DFT results

rock salt SrS (Fm-3m, cubic) / DFT (PBEsol) / unit-cell volume (Z = 4) 213.6 Å³
WAlGaO6 (P-42_1m, tetragonal) / SevenNet-0 (machine-learned potential) / unit cell volume 187.6 Å³ / number of atoms in the cell 18 / volume per atom 10.42 Å³
GaCo4Mn3 (R-3m, rhombohedral) / r2SCAN meta-GGA / volume of the conventional unit cell (hexagonal axes, 24 atoms) 282.0 Å³ / volume per atom 11.75 Å³
SnRhIrSc3 (I4/mmm, tetragonal) / SevenNet-0 (machine-learned potential) / volume of the unit cell 455.8 Å³ / number of atoms in the cell 24 / volume per atom 18.99 Å³
WC-type VN (P-6m2, hexagonal) / PET-OMAD-S (machine-learned potential) / unit cell volume 16.66 Å³ / number of atoms in the cell 2
AlGa3Ni4 (R3, rhombohedral) / DFT (PBE) / unit cell volume (hexagonal axes) 303.1 Å³ / number of formula units Z 3
GaP (R-3m, rhombohedral) / GFN1-xTB (tight binding) / cell volume (hexagonal axes, 12 atoms) 282.7 Å³ / volume per atom 23.56 Å³
cubic PbRbBr3 (Pm-3m, cubic) / DFT (PBE) / unit cell volume (Z = 1) 214.3 Å³ / volume per atom 42.86 Å³
3R-CuLaO2 / r²SCAN+D4 / cell volume V (hexagonal axes) 215.5 Å³ / number of formula units Z 3 / volume per atom 17.96 Å³
Ge2SbTe2 (R3m) / r²SCAN+rVV10 / unit cell volume (hexagonal axes, 30 atoms) 840.9 Å³
Ti2MgB6 (P6/mmm, hexagonal) / HSE06 hybrid DFT / volume of the unit cell (Z = 1) 78.06 Å³ / volume per atom 8.673 Å³
BiYO (P-1, triclinic) / r²SCAN+rVV10 / unit cell volume (78 atoms) 1700 Å³